Simulation summary

LaP3O9·3H2O in P-6; DFT (r2SCAN); formation energy -2.04 eV per atom
CoPdSn4 in P4/mmm; hybrid DFT (HSE06); formation energy -0.17 eV per atom
MgRh2PtB in P4/mmm; DFT (r2SCAN); formation energy -0.50 eV per atom
Mn2FeGe3 in Cmmm; DFT (r2SCAN); formation energy -0.08 eV per atom
Lu3GaC in Pm-3m; DFT (r2SCAN); formation energy -0.67 eV per atom
La2Ni3MnSi4 in P-4m2; DFT-LDA (remark: doubtful: it includes the strain energy of another functional's geometry); formation energy -0.71 eV per atom
Mg3In4 in I4/mmm; DFT (r2SCAN); formation energy -0.06 eV per atom
BiAsSe3 in R3m, two-dimensional structure, layer number N = 1; DFT (r2SCAN) (remark: doubtful: it includes the strain energy of another functional's geometry); formation energy -0.20 eV per atom
LiMn2F6 in C2; r2SCAN+U; formation energy -2.88 eV per atom
Li3V5O10 in P1; r2SCAN+U; formation energy -2.44 eV per atom
ScMgRh4Ga2 in P4/mmm; DFT (r2SCAN); formation energy -0.90 eV per atom
SrLa3Sb3 in P213; r2SCAN+rVV10; formation energy -1.31 eV per atom